Computed values

Zr3TiCu2 (space group P4mm)
functional: r2SCAN
crystal density: 6.80 g cm⁻³
E_hull (compound itself excluded from the hull): 15 meV/atom
cohesive energy: 5.03 eV per atom
total DOS at the Fermi energy: 0.54 per eV per atom

KTlSb2O4 (space group C2)
functional: r2SCAN
m*_DOS (electrons): 0.75 m₀
effective density of states for electrons at T = 300 K: 1.6e+19 cm⁻³
splitting between the lowest and second-lowest conduction bands: 0.66 eV
hole eff. mass: 2.4 m₀
hole DOS effective mass: 5.1 m₀
effective density of states in the valence band at 300 K: 2.9e+20 cm⁻³

MgHfAgB3 (space group P-3m1), element: Ag
functional: r2SCAN, harmonic
RMS displacement of Ag along one axis at 298 K (r2SCAN): 0.123 Å

Ru11ReO48 (space group P1)
functional: r2SCAN+rVV10
remark: the magnetic order is undecided
net magnetization: 0.0 μB per atom

Hg2GeS4 (space group I-42m)
functional: r2SCAN+rVV10
size of the S NMR quadrupolar coupling C_Q: 17.2 MHz
highest zero-field quadrupole resonance frequency of the S nuclei: 9.79 MHz

VW3(PO4)6 (space group P1)
functional: r2SCAN+U
m_e*: 5.80 m₀

La3MgIn2 (space group P-3m1)
functional: r2SCAN
V/N: 31 Å³/atom

YSc2Zn (space group Immm)
functional: r2SCAN
product of resistivity and electron mean free path along the least favourable axis: 22.0 ×10⁻¹⁶ Ω m²